DFT results

* Fe2CoNi (I4/mmm): r²SCAN net moment per formula unit 7.78 μB
* L12 NiPt3 (Pm-3m): GGA-PBE net moment per formula unit 0.00 μB
* Ca2Ag4F9 (C2/c): r²SCAN net moment per formula unit 1.00 μB
* titanous chloride (C2/c): OFR2 (remark: other calculations of this phase find no net moment) net moment per formula unit 1.00 μB
* Cs2SiN2 (Ibam): r²SCAN net moment per formula unit 0.00 μB
* Ca2Ir2Si (Immm): r²SCAN net moment per formula unit 0.00 μB
* Y3VPd12 (P4/mmm): r²SCAN net moment per formula unit 0.00 μB
* W3Mo2Te6S4 (P1): r²SCAN net moment per formula unit 0.00 μB
* TiCrMn (P4122): GGA-PBE net moment per formula unit 0.00 μB
* Ge5TeSe4 (Cm): r²SCAN net moment per formula unit 0.00 μB
* Mn4FeGe3 (P-31m): GGA-PBE net moment per formula unit 12.99 μB
* V5As2Se2 (C2/m): r²SCAN net moment per formula unit 0.00 μB
* RbFeNb2O7 (Pmc21): r²SCAN net moment per formula unit 0.00 μB
* gamma′-tetrairon mononitride: GGA-PBE net moment per formula unit 9.97 μB
* LuVO3 perovskite: r²SCAN net moment per formula unit 2.0 μB
* Co4RhNiAl6 (Imm2): HSE (remark: another spin order may be lower) net moment per formula unit 3.93 μB
* Fr4SnPo2Se (Cm): r2SCAN+rVV10 net moment per formula unit 0.00 μB
* Zr8FeRh3 (C222): r²SCAN net moment per formula unit 2.33 μB
* Fe3Sn2Ge (P6/mmm): r²SCAN net moment per formula unit 7.15 μB
* Co2Pt9 (P-3m1): r²SCAN net moment per formula unit 0.00 μB
* NaLaNiRuO6 (Pc): r2SCAN+U (remark: the magnetic order is undecided) net moment per formula unit 0.00 μB
* MoFePt2 (I4/mmm): r²SCAN net moment per formula unit 2.0 μB
* Mn4HgPb (P-6m2): DFT-LDA (remark: not the ground state; doubtful) net moment per formula unit 13.16 μB
* Zr3Ti2GaAl3 (P63/mcm): r²SCAN (remark: the magnetic order is undecided) net moment per formula unit 2.10 μB